Q: What does r2SCAN+rVV10 shifted to the HSE06 gap give for monoclinic U₂O₃Br₄ (C2/m)?
A: The real part of the refractive index for E ∥ b at 589 nm is 1.95, the 589 nm refractive index for polarization 31° off the c-axis is 1.96 and the principal refractive index at 589 nm (13° from a) is 2.17.

Task: estimate the DFT-r2SCAN result for hexagonal Al₅Mg₃ (P6₃/mmc).
Answer: electron occupation of the 3p subshell per aluminum atom 2.6 and Al 3p-band center vs. E_F (occupied states) -3.50 eV

Q: What does RPBE give for tetragonal PtSrGe₃ (100) (I4mm)?
A: The RPBE E_ads(CO₂, molecular) is -0.66 eV.

Task: estimate the DFT-r2SCAN result for Sc2Ir3Al (P63/mmc).
Answer: average volume per atom 16.3 Å³/atom

Q: What does r2SCAN+rVV10 with HSE06 band edges give for tetragonal HfSiS(001) on tetragonal ZnGeP₂(100) (remark: this method failed a lab check: a barrier's change between two metals on one substrate)?
A: The n-SBH is 1.13 eV and the p-SBH is 0.733 eV.

Task: estimate the r2SCAN+rVV10 result for ZnGe2Cl6 (C2/c).
Answer: energy separation ΔE to the next valence band 0.04 eV

Task: estimate the r2SCAN+rVV10 result for Sr3In2P4 (C2/c).
Answer: K/μ 1.76, longitudinal sound velocity 4.62 km/s, v_t 2.63 km/s, average sound velocity 2.92 km/s, Debye temperature 290 K and κ_ph,min 0.61 W/(m·K)

Q: What does DFT-r2SCAN give for warwickite-type MgGaO₄B?
A: The specific heat at constant volume at 298 K is 0.670 kJ/(kg K).

Task: estimate the r2SCAN+U shifted to the HSE06 gap result for triclinic UPbTl₂Br₈ (P1̄).
Answer: principal refractive index at 589 nm (29° from a) 1.94, 589 nm refractive index for polarization 22° off the c-axis 2.04 and real part of the refractive index at 589 nm with the electric field 51° off the b axis 2.08

Task: estimate the GFN1-xTB (tight binding) result for PbGe7 (Pmm2).
Answer: frequency of the lowest Γ-point optical mode (negative values denote imaginary frequencies) 31.66 cm⁻¹

Q: What does DFT-r2SCAN give for hexagonal Ni₃Sc₇ (P6₃mc)?
A: The principal EFG component V_zz at the Ni site is 6.72 ×10²¹ V/m², the η of the EFG at Ni is 0.19, the Ni quadrupolar coupling constant C_Q (absolute value) is 26.3 MHz and the highest pure quadrupole resonance frequency of nickel is 13.2 MHz.

Task: estimate the PET-OMAD-S (machine-learned potential) result for orthorhombic Cu₂Ru₄MoW (Amm2).
Answer: enthalpy of formation 0.09 eV atom⁻¹

Task: estimate the DFT-r2SCAN result for tetragonal NiFe₃ (P4/mmm).
Answer: lightness (L*) 78, colour parameter a* 2, colour coordinate b* -3 and C*_ab 3

Task: estimate the DFT-r2SCAN result for HP-clinoenstatite magnesium metasilicate.
Answer: specific heat capacity at 300 K 0.811 kJ/(kg K)

Task: estimate the r2SCAN with HSE06 band edges result for Cl on the O site in tetragonal perovskite PTO (site 1b at 0.5 0.5 0.84) (remark: further charges may be stable).
Answer: PL band width W(300 K) for hole capture by the 0 state 0.59 eV

Q: What does HSE06 + spin-orbit coupling give for MgCuAs (P4/nmm)?
A: The Seebeck tensor component S_aa at 300 K without doping is 236 μV K⁻¹, the Seebeck tensor component S_aa at 600 K without doping is 158 μV K⁻¹, the Seebeck tensor component S_aa at 900 K without doping is 118 μV K⁻¹, the intrinsic Seebeck coefficient along the c axis at 300 K is -112 μV K⁻¹, the intrinsic Seebeck coefficient along the c axis at 600 K is -57 μV K⁻¹ and the intrinsic Seebeck coefficient along the c axis at 900 K is -48 μV K⁻¹.

Q: What does r2SCAN+rVV10 give for orthorhombic BaGeSe₂ (Pmc2₁) (at 300 K)?
A: The lattice thermal conductivity κ_L of an individual 100 nm crystallite along the a axis is 2.0 W/(m·K), the lattice thermal conductivity κ_L of an individual 100 nm crystallite along the b axis is 1.3 W/(m·K) and the intragrain lattice thermal conductivity along c for a grain size of 100 nm is 1.2 W/(m·K).

Task: estimate the r2SCAN+rVV10 result for a-SiBC:H (24 at.% Si, 13 at.% B, 57 at.% C and 6 at.% H, 2.002 g/cm3) (remark: a learned potential made the glass).
Answer: minimum thermal conductivity at 300 K (Cahill-Pohl model) 1.5 W/(m·K), high-temperature limit of the Cahill-Pohl minimum thermal conductivity 2.1 W/(m·K), longitudinal elastic wave speed 9.09 km/s and shear wave speed 5.44 km/s

Q: What does r2SCAN+rVV10 give for Ba2HfS4 (P21/m)?
A: The stiffness coefficient c11 is 55.3 GPa, the stiffness coefficient c12 is 15.8 GPa, the stiffness coefficient c13 is 32.3 GPa, the stiffness coefficient c22 is 48.8 GPa, the stiffness coefficient c23 is 17.2 GPa and the stiffness coefficient c33 is 73.0 GPa.

Q: What does SevenNet-0 (machine-learned potential) give for cubic AlFeMnW (F4̄3m) (+2% biaxial strain in the (001) plane, other dimensions held)?
A: The frequency of the lowest Γ-point optical mode (negative values denote imaginary frequencies) is 126.6 cm⁻¹.

Task: estimate the DFT-r2SCAN result for tetragonal AlAuFe₂ (P4mm).
Answer: Fe 3d partial density of states at the Fermi level per eV per Fe atom 0.37, Au 5d partial density of states at the Fermi level per eV per Au atom 0.080 and Al 3p partial density of states at the Fermi level per eV per Al atom 0.21

Q: What does r2SCAN+rVV10 give for monoclinic Mg₂P₂Se₆ (C2/m)?
A: The stiffness coefficient c44 is 7.1 GPa, the stiffness coefficient c55 is 6.9 GPa, the stiffness coefficient c66 is 34.5 GPa, the stiffness coefficient c15 is 1.0 GPa, the stiffness coefficient c25 is -1.1 GPa and the stiffness coefficient c35 is -0.1 GPa.

Task: estimate the DFT-r2SCAN result for orthorhombic SnPb₃Se₄ (Cmmm).
Answer: θ_D from elastic constants 214.8 K

Task: estimate the optB88-vdW result for tetragonal PdGa₆La (P4/mmm) (remark: doubtful).
Answer: density of states within about 0.2 eV of the Fermi energy 0.333 states/eV per atom

Q: What does DFT-r2SCAN give for tetragonal CdRh₃Hf₂ (001) (P4/mmm)?
A: The work function is 3.81 eV.

Q: What does DFT-r2SCAN give for the 99Ru Mössbauer spectrum of Nb3V8Ru (R3m)?
A: The Ru IS vs. Ru metal is -0.06 mm/s, the electric quadrupole interaction parameter eQV_zz for ruthenium is -0.09 mm/s, the principal EFG component V_zz at the Ru site is -1.21 ×10²¹ V/m² and the η of the EFG at Ru is 0.00.

Task: estimate the rVV10 result for SnSTe (C2/m) (+1.6% biaxial strain in the (100) plane).
Answer: frequency of the lowest Γ-point optical mode (negative values denote imaginary frequencies) 50.65 cm⁻¹

Q: What does r2SCAN+rVV10 give for Sr2AgBi (Fm-3m)?
A: The enthalpy of formation is -0.72 eV atom⁻¹.

Task: estimate the PET-OMat-S (machine-learned potential) result for trigonal Co₈W₂TiTa (P3m1).
Answer: shear modulus (VRH average) 100.1 GPa, Young's modulus E in the Hill approximation 260.4 GPa, elastic stiffness constant C11 390.3 GPa, elastic stiffness constant C12 142.7 GPa, elastic stiffness constant C13 133.2 GPa and elastic stiffness constant C33 368.2 GPa

Q: What does GW (G0W0@r2SCAN) give for triclinic V₂Si₂O₇ (P1̄)?
A: The calculated E_g (direct) is 2.60 eV, the calculated band gap with SOC is 2.59 eV, the Z(VBM) is 0.70 and the quasiparticle weight at the conduction band minimum is 0.68.

Task: estimate the DFT-r2SCAN result for orthorhombic IrRu₅Sc₆ (Immm).
Answer: enthalpy of formation -0.67 eV atom⁻¹

Task: estimate the r2SCAN+rVV10 shifted to the HSE06 gap result for rhombohedral NpLa₃Rb₃S₈ (R3̄m).
Answer: long-wavelength index of refraction 2.00, high-frequency dielectric constant ε_∞ 4.02, refractive index at 589 nm 2.07, birefringence in the long-wavelength limit 0.128, Δn(589 nm) 0.148 and V_d 22